Simulation summary

Within r²SCAN, orthorhombic V₆Al₂C (space group Immm, no. 71) is found to have an energy above hull of 90 meV/atom, a cohesive energy of 5.07 eV/atom, a states at Fermi level of 0.40 per eV per atom, an unenhanced Sommerfeld coefficient of 8.46 mJ/(mol K²) and a density of 5.28 g/cm³.

Within r²SCAN, orthorhombic MnNi₂ (space group Cmcm, no. 63) is found to have an energy above hull of 69 meV/atom, a cohesive energy of 4.34 eV/atom, a states at Fermi level of 0.55 per eV per atom, an unenhanced Sommerfeld coefficient of 3.93 mJ/(mol K²) and a density of 8.25 g/cm³.